Computed values

orthorhombic scandium oxide bromide (Cmcm) by r2SCAN+D4 => cell volume V (Z = 4) 257.0 Å³, volume per atom 21.42 Å³
ZrCuIn (P63/mmc) by r2SCAN meta-GGA => cell volume V (6 atoms) 109.9 Å³
orthorhombic RuCo$_{2}$Rh$_{3}$Al$_{6}$ (Pmm2) by HSE06 hybrid DFT => cell volume V 149.6 Å³, number of formula units Z 1
Au2Ni2SnSb (I4mm) by DFT (PBEsol) => cell volume V 206.3 Å³, number of formula units Z 2
monoclinic Mg$_{3}$ZnSe$_{3}$Te (Cm) by PBEsol+D3 => cell volume V 425.8 Å³, number of formula units Z 2
Zn4STe3 (P3m1) by Stillinger-Weber (force field) => cell volume V (8 atoms) 209.1 Å³, volume per atom 26.13 Å³
triclinic tantalum diantimonide (P-1) by PET-MAD-S 1.6 (machine-learned potential) => cell volume V 136.2 Å³, number of formula units Z 2, volume per atom 22.70 Å³
Cs2CuO2 (Ibam) by r2SCAN+rVV10 => cell volume V 450.0 Å³, number of atoms in the cell 20, volume per atom 22.50 Å³
rhombohedral dilanthanum triselenide (R-3c) by HSE06 hybrid DFT => cell volume V (hexagonal axes) 1003 Å³, number of formula units Z 6
tetragonal CaAu$_{4}$P$_{2}$ (P4$_{2}$/mnm) by r2SCAN meta-GGA => cell volume V (Z = 2) 266.4 Å³
CoFeNi6 (Cmmm) by DFT (PBEsol) => cell volume V 336.5 Å³, number of atoms in the cell 32
monoclinic SrClBr (P2$_{1}$/m) by OFR2 => cell volume V (6 atoms) 188.1 Å³
tetragonal Cs$_{3}$KS$_{2}$ (P-4m2) by r2SCAN-L => cell volume V 252.7 Å³, number of formula units Z 1
Ag2FeGeS4 (Pmn21) by r2SCAN meta-GGA => cell volume V (16 atoms) 342.7 Å³
monoclinic MnOF$_{2}$ (Cc) by r2SCAN meta-GGA => cell volume V (Z = 4) 167.0 Å³
orthorhombic Rb$_{2}$(NO$_{2}$)Br (Amm2) by HSE06+D3 => cell volume V 275.5 Å³, number of atoms in the cell 12, volume per atom 22.96 Å³